Calculated properties

Q: What does HSE06 give for tetragonal CuMg2InS4 (I-42m)?
A: The 300 K lattice thermal conductivity (LTC) along a from the Peierls–Boltzmann equation using HSE06 is 8.10 W m-1 K-1, the bb component of the lattice thermal conductivity tensor at room temperature (BTE with HSE06 force constants) is 8.10 W m-1 K-1, the lattice thermal conductivity along the c axis at room temperature (BTE, HSE06) is 6.57 W m-1 K-1, the HSE06 BTE mean free path Λ50 at 50% thermal conductivity accumulation at room temperature is 116.0 nm, the isotopically pure mean κL at room temperature (HSE06, BTE) is 7.66 W m-1 K-1 and the 4ph share of the total scattering rate of heat-carrying phonons at room temperature (HSE06 phonon BTE) is 16.3 %.

Q: What does Boltzmann equation in r²SCAN give for half-Heusler ZrRhBi?
A: The off-diagonal share of the lattice thermal conductivity at room temperature from r2SCAN Boltzmann transport is 0.36 %, the max/min LTC anisotropy at room temperature (DFT-r2SCAN + BTE) is 1.00, the lattice thermal conductivity along the least conductive direction at room temperature (BTE, r2SCAN) is 12.85 W m-1 K-1, the average relative linewidth ⟨Γ/ω⟩ at room temperature from the r2SCAN phonon Boltzmann equation is 0.54 % and the r2SCAN direction-averaged lattice thermal conductivity κL at room temperature is 12.8 W m-1 K-1.

Task: estimate the HSE06 result for orthorhombic NiGe (Pmmn).
Answer: lowest zone-center optical phonon frequency (negative if imaginary) 123.6 cm⁻¹

Task: estimate the MACE-MPA-0 (machine-learned potential) result for tetragonal Lu2PdAg (P4/mmm).
Answer: formation enthalpy -0.66 eV/atom

Task: estimate the r²SCAN + spin-orbit coupling result for rhombohedral ZnIn4P4S (R3m) (remark: The undoped crystal's own electrons and holes change the coefficient by 10 μV/K or more up to 10¹⁸ per cm³ at 900 K, and the second set's often at heavier doping and lower temperature too. Those values hang on the gap, and on giving electrons and holes the same relaxation time. r2SCAN usually makes a gap too narrow. HSE06 gives these bands a gap of 1.36 eV).
Answer: intrinsic electrical conductivity in the a direction divided by the relaxation time at 600 K 0.00026 ×10¹⁸ per Ω m s, intrinsic electrical conductivity in the a direction divided by the relaxation time at 900 K 0.011 ×10¹⁸ per Ω m s, intrinsic electrical conductivity in the c direction divided by the relaxation time at 600 K 0.00022 ×10¹⁸ per Ω m s and intrinsic electrical conductivity in the c direction divided by the relaxation time at 900 K 0.0091 ×10¹⁸ per Ω m s

Task: estimate the r2SCAN result for monoclinic Tc2P3 (C2/m).
Answer: mean atoms-in-molecules (AIM) basin volume for Tc 13.7 Å³ and mean atoms-in-molecules (AIM) basin volume for P 14.8 Å³

Q: What does HSEsol give for AgIr2Cu (P4/mmm) (remark: without LO-TO splitting)?
A: The highest-frequency Γ mode without LO–TO splitting is 244 cm⁻¹.

Task: estimate the r2SCAN result for rhombohedral Y2PtS (R-3m).
Answer: real part of the relative permittivity at 633 nm -0.18 and imaginary dielectric function ε2(633 nm) 6.7

Q: What does r²SCAN+rVV10 give for weissbergite (TlSbS2) (P-1)?
A: The C44 is 12.1 GPa, the C55 is 6.4 GPa, the C66 is 8.3 GPa, the C14 is 0.3 GPa, the C15 is 0.4 GPa and the C16 is -0.7 GPa.

Task: estimate the r²SCAN+U result for monoclinic NaVO2 (C2/m).
Answer: hole effective mass along the a axis 1.5 m_e and hole effective mass along the b axis 3.4 m_e

Q: What does r2SCAN give for monoclinic Mg3PtGa3 (C2/m)?
A: The mean atoms-in-molecules (AIM) basin volume for Mg is 6.7 Å³, the mean atoms-in-molecules (AIM) basin volume for Pt is 30.1 Å³ and the mean atoms-in-molecules (AIM) basin volume for Ga is 25.5 Å³.

Q: What does r2SCAN give for a (100)-oriented surface of orthorhombic Na2UO4 (Pbam) (11.4 Å film)?
A: The CBM depth below vacuum is 4.13 eV.

Task: estimate the r²SCAN with HSE06 band edges result for a titanium-on-samarium antisite in tetragonal Sm2Ti2O5S2 (I4/mmm) (in the growth that favours it most) (remark: further charges may be stable).
Answer: formation energy for EF in the middle of the band gap 0.76 eV

Task: estimate the r²SCAN + spin-orbit coupling result for electrons in half-Heusler ScNiSb (F-43m) (remark: The undoped crystal's own electrons and holes change the coefficient by 10 μV/K or more up to 10¹⁸ per cm³ at 300 K, up to 10¹⁹ at 600 K and up to 10²⁰ at 900 K, and the second set's often at heavier doping and lower temperature too. Those values, of which some even have their sign reversed, hang on the gap, and on giving electrons and holes the same relaxation time. HSE06 gives these bands a gap of 0.35 eV).
Answer: maximum power factor per unit relaxation time (PF/τ) at room temperature 21 ×10¹⁰ W/(m K² s), maximum power factor per unit relaxation time (PF/τ) at 600 K 54 ×10¹⁰ W/(m K² s) and maximum power factor per unit relaxation time (PF/τ) at 900 K 91 ×10¹⁰ W/(m K² s)

Q: What does CHGNet 0.3.0+D3(BJ) (machine-learned potential) give for monoclinic In3Ga3Sb2P4 (Cm) (+1.6% biaxial strain in the (001) plane, other dimensions held)?
A: The lowest zone-center optical phonon frequency (negative if imaginary) is 20.07 cm⁻¹.

Q: What does r²SCAN+U give for trigonal Ag2FeGaO4 (P-3m1) (at 600 K)?
A: The lattice thermal conductivity along the a axis is 8.4 W m-1 K-1, the b-axis lattice thermal conductivity is 8.4 W m-1 K-1 and the lattice thermal conductivity κl in the c direction is 11 W m-1 K-1.

Q: What does r²SCAN+rVV10 give for P4/mmm FePt(100) on a C2/m NbSb2(20-1) substrate?
A: The work of separation per unit area is 3.09 J/m2, the shortest interatomic distance across the interface is 2.60 Å and the contact potential Vc is -0.0358 eV.

Q: What does r2SCAN give for rhombohedral Mn2InCr3Se8 (R-3m) (at 600 K)?
A: The third-order anharmonic force in classically sampled thermal configurations as a percent of the harmonic force is 27, the four-phonon share of heat-carrying phonon scattering in per cent is 11 and the wave-like tunneling share of κL in percent is 6.

Task: estimate the r²SCAN + spin-orbit coupling result for holes in trigonal Dy2O2S (P-3m1).
Answer: peak τ-scaled power factor σS²/τ at room temperature under the constraint abs(S) ≥ 100 μV K⁻¹ 11 ×10¹⁰ W/(m K² s)

Q: What does r2SCAN give for monoclinic Sc6AsSe3 (P21/m)?
A: The worst-axis resistivity scaling figure of merit ρ0 × λ is 56.9 ×10⁻¹⁶ Ω m².

Task: estimate the r²SCAN+rVV10 result for monoclinic RbPuSnSe3 (P21/m).
Answer: electric field gradient (EFG) Vzz at rubidium nuclei -3.47 ×10²¹ V/m², EFG asymmetry (Rb) 0.27, absolute value of eQV_zz/h at the rubidium nucleus 11.2 MHz, position of the highest-frequency peak in the rubidium NQR spectrum 5.66 MHz, electric field gradient (EFG) Vzz at tin nuclei -11.4 ×10²¹ V/m² and EFG asymmetry (Sn) 0.15

Task: estimate the r²SCAN + spin-orbit coupling result for electrons in orthorhombic ordered Sn0.5Ge0.5S (Pmc21) (remark: The undoped crystal's own electrons and holes change the coefficient by 10 μV/K or more up to 10¹⁸ per cm³ at 900 K, and the second set's often at heavier doping and lower temperature too. Those values hang on the gap, and on giving electrons and holes the same relaxation time. r2SCAN usually makes a gap too narrow. HSE06 gives these bands a gap of 1.28 eV).
Answer: peak τ-scaled power factor σS²/τ at room temperature under the constraint abs(S) ≥ 100 μV K⁻¹ 8.2 ×10¹⁰ W/(m K² s) and peak τ-scaled power factor σS²/τ at 600 K under the constraint abs(S) ≥ 100 μV K⁻¹ 30 ×10¹⁰ W/(m K² s)

Task: estimate the HSE06 result for boron at a substitutional site adjacent to tellurium at a substitutional site in diamond cubic Si (Fd-3m).
Answer: (+/0) level relative to the valence band maximum 1.04 eV and (+/0) level's depth below the conduction band minimum 0.10 eV

Task: estimate the r2SCAN result for monoclinic Y2Au2Al3 (C2/m).
Answer: average Y Bader charge 1.65 e, average Au Bader charge -2.63 e and average Al Bader charge 0.65 e

Task: estimate the r2SCAN result for a (001)-oriented surface of tetragonal Ba2MgSi2O7.
Answer: surface energy 0.98 J/m2

Q: What does r2SCAN give for tetragonal CdZnGe2As4 (I-4) (at 600 K)?
A: The median free path of the heat carriers is 100 nm, the median vg (heat carriers) is 2.3 km/s and the median phonon lifetime (heat-carrying modes) is 42 ps.

Task: estimate the r2SCAN result for hexagonal Mg4IrPtSn2 (P-6m2).
Answer: electron occupation of the 5d subshell per iridium atom 8.5, occupied Ir 5d band center relative to the Fermi level -2.67 eV, electron occupation of the 5d subshell per platinum atom 9.3, occupied Pt 5d band center relative to the Fermi level -3.95 eV, electron occupation of the 5s subshell per tin atom 1.6 and occupied Sn 5s band center relative to the Fermi level -8.16 eV

Task: estimate the AMSET (on r²SCAN's bands) result for orthorhombic TlPb2SbO4 (Pmn21) (light: 405, lifetime: 1, gap: HSE06, bands: semilocal).
Answer: electron mobility (μe) of the cell's absorber 45.1 cm²/(V s) and hole mobility in the cell 2.0 cm²/(V s)

Task: estimate the r²SCAN+rVV10 result for rhombohedral C12H30Cl3CoN6 (R-3).
Answer: atomic volume 8.4 Å^3/atom

Task: estimate the r2SCAN result for orthorhombic CaCu4Si2 (Cmmm).
Answer: modulus of rigidity (G) 55.9 GPa, E-modulus 143 GPa, Poisson's coefficient ν 0.28, ρ 5.63 g cm⁻³, bulk modulus B 109 GPa and universal anisotropy index A^U 0.87

Task: estimate the r2SCAN result for tetragonal Ca2ZnGa (P4/mmm).
Answer: absolute value of eQV_zz/h at the zinc nucleus 4.34 MHz, position of the highest-frequency peak in the zinc NQR spectrum 1.30 MHz, electric field gradient (EFG) Vzz at gallium nuclei 3.77 ×10²¹ V/m², EFG asymmetry (Ga) 0.00, absolute value of eQV_zz/h at the gallium nucleus 15.6 MHz and position of the highest-frequency peak in the gallium NQR spectrum 7.79 MHz

Task: estimate the r2SCAN result for triclinic TbCoSn2 (P-1).
Answer: C44 17.1 GPa, C55 45.2 GPa, C66 43.9 GPa, C14 7.5 GPa, C15 -0.4 GPa and C16 0.9 GPa